formula	symmetry	method	result
KBaTa$_{2}$O$_{6}$	Fm$\bar{3}$m, cubic	GGA-PBEsol	unit cell volume 523.1 Å³; number of atoms in the cell 40
Ba$_{2}$SrNBi	P4/mmm, tetragonal	optPBE-vdW	unit cell volume 163.4 Å³; number of formula units Z 1; volume per atom 32.68 Å³
Pt$_{4}$Ge	P4/nmm, tetragonal	r²SCAN	unit cell volume (40 atoms) 643.2 Å³; volume per atom 16.08 Å³
PCl$_{2}$	P$\bar{1}$, triclinic	r2SCAN+D3(BJ)	unit cell volume 162.3 Å³; number of atoms in the cell 6
Nb$_{2}$Mn$_{3}$Al	P6$_{3}$/mmc, hexagonal	r²SCAN	unit cell volume (Z = 2) 177.7 Å³; volume per atom 14.81 Å³
AgGaS$_{2}$	R3m, rhombohedral	PBE+D3(BJ)	unit cell volume (hexagonal axes) 228.8 Å³; number of atoms in the cell 12; volume per atom 19.07 Å³
NbCo$_{2}$Ir	Ama2, orthorhombic	r²SCAN	unit cell volume (Z = 4) 211.8 Å³; volume per atom 13.24 Å³
Fe$_{2}$GaC	P$\bar{6}$m2, hexagonal	GGA-PBEsol	unit cell volume (Z = 2) 82.42 Å³
Ba$_{3}$WN$_{4}$	Pbca, orthorhombic	HSE	unit cell volume (64 atoms) 1391 Å³
TiCo$_{2}$Si	Fm$\bar{3}$m, cubic	r²SCAN	unit cell volume (16 atoms) 186.6 Å³
C$_{16}$H$_{18}$CdN$_{12}$O$_{2}$S$_{2}$	P$\bar{1}$, triclinic	r2SCAN+rVV10	unit cell volume (Z = 1) 530.4 Å³
V$_{3}$Mn$_{3}$Sn$_{2}$	Pm, monoclinic	MACE-MPA-0 (machine-learned potential)	unit cell volume (8 atoms) 119.1 Å³
Bi$_{2}$NbVO$_{8}$	I$\bar{4}$m2, tetragonal	GGA-PBEsol	unit cell volume (Z = 2) 356.3 Å³
Cs$_{2}$NiSb$_{2}$	P3$_{1}$21, trigonal	r²SCAN	unit cell volume (Z = 3) 722.6 Å³; volume per atom 48.17 Å³
MgCd$_{2}$Te$_{3}$	Cc, monoclinic	HSE	unit cell volume (24 atoms) 835.4 Å³
Mo2Se3Te	Cm	DFT-LDA	unit cell volume 504.7 Å³; number of formula units Z 4; volume per atom 21.03 Å³
NbSbO4	Pna21	r2SCAN+D3	unit cell volume 321.4 Å³; number of atoms in the cell 24
La$_{3}$Pt	Cmcm, orthorhombic	r²SCAN	unit cell volume 518.1 Å³; number of atoms in the cell 16; volume per atom 32.38 Å³
HfVAg	P4/nmm, tetragonal	r2SCAN+SOC	unit cell volume 103.5 Å³; number of formula units Z 2
Ti$_{3}$Ni$_{2}$Cu	P$\bar{3}$m1, trigonal	MACE-MPA-0 (machine-learned potential)	unit cell volume 84.21 Å³; number of formula units Z 1
TaNb2B6	P6/mmm	r2SCAN+rVV10	unit cell volume 82.44 Å³; number of atoms in the cell 9
MnAl3Ge	Pmm2	r²SCAN	unit cell volume (Z = 4) 325.8 Å³
InGaSe2	Pmma	HSE06+D3	unit cell volume 444.6 Å³; number of formula units Z 4
tetragonal BaWO$_{4}$	-	HSE	unit cell volume (24 atoms) 407.2 Å³